Simulation summary

CaIrO4 (P2_1/c, No. 14) by PBEsol => volume of the unit cell 138.8 Å³, number of formula units Z 2
palladium(II) iodate (Pbca, No. 61) by HSE06 => volume of the unit cell 589.0 Å³, number of formula units Z 4
Ni3PdIn8 (Pm-3m, No. 221) by MACE-MPA-0 (machine-learned potential) => volume of the unit cell (Z = 1) 250.7 Å³
Mg3Cd3Zn6Se4S8 (Cm, No. 8) by PET-MAD-S 1.6 (machine-learned potential) => volume of the unit cell (Z = 2) 1096 Å³
BaWP3 (C2/m, No. 12) by PBEsol => volume of the unit cell (20 atoms) 491.8 Å³, volume per atom 24.59 Å³
thenardite-type silver(I) sulfate by vdW-DF-cx => volume of the unit cell 760.5 Å³, number of formula units Z 8
Cd6SnSSe6 (R3m) by r²SCAN => volume of the unit cell (hexagonal axes) 970.9 Å³, number of atoms in the cell 42, volume per atom 23.12 Å³
YCuGe (P-6m2, No. 187) by CHGNet 0.3.0 (machine-learned potential) => volume of the unit cell (3 atoms) 58.28 Å³, volume per atom 19.43 Å³
germanium(II) selenide (Cmc2_1, No. 36) by r²SCAN+D3(BJ) => volume of the unit cell 210.5 Å³, number of atoms in the cell 8
Nb6Cr8Co8Ge7 (Fm-3m) by PBE => volume of the unit cell 1536 Å³, number of formula units Z 4
Mg2CdZnSe3S (Amm2, No. 38) by OFR2 => volume of the unit cell 393.8 Å³, number of formula units Z 2, volume per atom 24.61 Å³
MoNi2Si3 (Pmc2_1, No. 26) by PET-OMat-S (machine-learned potential) => volume of the unit cell 156.1 Å³, number of formula units Z 2, volume per atom 13.01 Å³